[r2SCAN+U] Sr3MnAsF5 in R3m, No. 160: largest atomic moment = 3.99 μB, magnetisation = 0.00 T, lead of parallel spins over the best other order = -84 meV per magnetic atom
[HSE06@PBE] ordered Cd0.25Zn0.75S0.75Se0.25 in R3m, No. 160, -1.5% uniaxial strain along [0001], other dimensions held: calculated smallest direct gap = 2.572 eV
[r2SCAN meta-GGA] VFe2 in I4/mmm, No. 139: spin polarisation of the current = 15 %, lowest plasma frequency of any direction = 4.17 eV, highest plasma frequency of any direction = 4.78 eV, resistivity times mean free path = 12.7 10⁻¹⁶ Ω m², resistivity times mean free path, along the best axis = 12.0 10⁻¹⁶ Ω m², resistivity times mean free path, along the worst axis = 14.4 10⁻¹⁶ Ω m²
[PET-OMAD-S (machine-learned potential)] B2 ScCd: bulk modulus = 70 GPa
[DFT (PBE)] BaCaAl4Ga4 in Cmmm: formation energy = -0.3 eV per atom
[r2SCAN+rVV10] stannite Cu2CdSnS4 in I-42m: formation energy = -0.5 eV per atom
[HSE06@PBE] Ga4TeSeS2 in P3m1: calculated band gap = 1.1 eV
[r2SCAN meta-GGA] La4Ti3O12 in R-3, No. 148, (0001) surface: surface ionization energy = 5.5 eV
[HSE06 hybrid DFT] KMgSb in P4/nmm: calculated least direct gap = 1.87 eV, density = 3.20 g/cm³, energy above competing phases = -119 meV/atom
[PBEsol on HSE06 bands + spin-orbit coupling] AlBAs2 in P-4m2, No. 115, +1% uniaxial strain along [100] (remark: doubtful): electron mobility at 300 K (mean over directions) = 246.4 cm²/(V s), electron mobility at 300 K (along the stress) = 452.0 cm²/(V s), hole mobility at 300 K (mean over directions) = 714.7 cm²/(V s), hole mobility at 300 K (along the stress) = 279.1 cm²/(V s), hole mobility at 300 K (across the stress, on average) = 932.6 cm²/(V s)
[DFT (PBEsol)] Ru2GeTi in P4/mmm, No. 123: elastic constant C33 = 420.6 GPa, elastic constant C44 = 68.34 GPa, Drude plasma energy (mean over directions) = 3.478 eV, Drude plasma energy (in the basal plane) = 3.979 eV, Drude plasma energy (along c) = 2.153 eV, resistivity times mean free path, ρλ (mean over directions) = 22.20 10⁻¹⁶ Ω m²
[r2SCAN+rVV10] RbCuSe in Cmcm, No. 63: volume = 32 Å³ per atom
[r2SCAN meta-GGA] CoNi4Si in Amm2, No. 38: net magnetic moment = 0.5 μB per atom
[r2SCAN meta-GGA] Ca4AsCl5 in P-3m1: formation energy = -2.4 eV per atom
[r2SCAN, quasi-harmonic to first order] SrVO2(PO4) in P21/c: mean linear thermal expansion at 300 K by r2SCAN = 8.4 10⁻⁶/K, mean linear thermal expansion from 300 to 1000 K by r2SCAN = 9.6 10⁻⁶/K, mean Grüneisen parameter at 300 K by r2SCAN = 0.88, thermal pressure coefficient at 300 K by r2SCAN = 1.95 MPa/K
[DFT (PBEsol)] rhombohedral perovskite LaCoO3: density of states within about 0.4 eV of the Fermi level = 0.663 states/eV per atom